CClF3 (space group Cmc21); r2SCAN+rVV10; ΔE_hull: 19 meV atom⁻¹; E_coh: 3.92 eV atom⁻¹; density ρ: 2.28 g cm⁻³
YInBr₆ (space group C2); r2SCAN+rVV10 (remark: without LO-TO splitting); ω_max(Γ): 215 cm⁻¹
SrEuH₂I₂ (space group P4mm); r2SCAN+rVV10; ΔE_hull: 3 meV atom⁻¹; E_coh: 3.35 eV atom⁻¹; density ρ: 5.43 g cm⁻³; formation energy per atom including spin-orbit coupling: -1.352 eV atom⁻¹
ScCu₄Si₂ (space group P4₂/mnm); r2SCAN; ħω_ph at 50% of cumulative ρ(77 K): 14 meV
C2/m NbAs2(001) on Cmce KO(111); r2SCAN+rVV10; smallest cross-interface atomic separation: 1.92 Å; interfacial dipole energy: 2.70 eV
CaAl3 (space group P63/mmc), (10-13) surface; r2SCAN; surface energy per unit area: 0.94 J/m2
Ba₂IrPdO₆ (space group Fm3̄m); PBEsol (remark: doubtful: the cells may be in different spin or electronic states, so their differences needn't come from the stated change); electronic density of states near the Fermi level (within about 0.2 eV): 1.258 states/eV per atom
Cs₂(N₃)Cl (space group P4/mbm); r2SCAN+rVV10; energy separation between the two highest valence bands: 0.27 eV